HgTe2O5 [P2_1]
functional: r²SCAN+rVV10
heat of formation: -0.90 eV atom⁻¹

NbWCN [P3m1]
functional: AM05
heat of formation: -0.57 eV atom⁻¹

Mo2Zn9Al3 [P-3m1]
functional: DFT-r2SCAN
heat of formation: -0.12 eV atom⁻¹

W3Ni [Pm-3m]
functional: DFT (LDA)
heat of formation: 0.15 eV atom⁻¹

barium tellurite [R3m]
functional: DFT-r2SCAN
heat of formation: -2.01 eV atom⁻¹

Cs2TlCoF6 [Fm-3m]
functional: r²SCAN+U
heat of formation: -2.53 eV atom⁻¹

TiNb2 [P-3m1], no spin
functional: DFT-r2SCAN
heat of formation: 0.04 eV atom⁻¹

HfSnS3 [Pnma]
functional: r²SCAN+rVV10
heat of formation: -1.30 eV atom⁻¹

HfNbWN5 [Cmc21]
functional: DFT-r2SCAN
heat of formation: -1.02 eV atom⁻¹

Lu2Hf4O11 [Cm], NM calculation
functional: r²SCANh
heat of formation: -3.86 eV atom⁻¹

Cs3BeH5 [I4/mcm]
functional: r²SCAN+rVV10
heat of formation: -0.38 eV atom⁻¹

cesium hexafluoroarsenate [P4_2/mmc]
functional: DFT-PBE
heat of formation: -2.39 eV atom⁻¹

ZrHfN2 [P-6m2]
functional: DFT-PBE
heat of formation: -1.80 eV atom⁻¹

NbMoCN [P3m1]
functional: AM05
heat of formation: -0.61 eV atom⁻¹

HfGeTe2Se [P21/m]
functional: r²SCAN+rVV10
heat of formation: -0.75 eV atom⁻¹

La2AgSBr5 [Pm]
functional: DFT-r2SCAN
heat of formation: -1.92 eV atom⁻¹

Ca3Pb [Pm-3m]
functional: DFT-PBE
heat of formation: -0.38 eV atom⁻¹

Na15Li2Te2 [I4/mmm], NM calculation
functional: DFT-PBE
heat of formation: -0.29 eV atom⁻¹

Na2MnF4 [Pbam]
functional: DFT-r2SCAN
heat of formation: -2.94 eV atom⁻¹

ferric oxyhydroxide [P1]
functional: DFT-r2SCAN
heat of formation: -1.37 eV atom⁻¹
observed: FeO(OH) (phase not stated): formation enthalpy -545.59 kJ/mol (298 K)

GaAlSb2 [R-3m]
functional: DFT-r2SCAN
heat of formation: 0.05 eV atom⁻¹

paraelectric barium aluminate
functional: DFT-r2SCAN
heat of formation: -3.32 eV atom⁻¹
observed: BaAl2O4 (P63): formation enthalpy -2327.6 kJ/mol (298 K)

BaPt2B2 [Cmcm]
functional: DFT-r2SCAN
heat of formation: -0.56 eV atom⁻¹

ZrNb2O6F2 [Cmm2]
functional: DFT-r2SCAN
heat of formation: -3.18 eV atom⁻¹